Computed values

With r2SCAN, we obtain for TaNbRhPt [No. 47] a modulus of rigidity of 107 GPa, an elastic modulus of 281 GPa, a Poisson ratio of 0.32, a density of 15 g cm⁻³, a K of 253 GPa and an A^U of 1.6.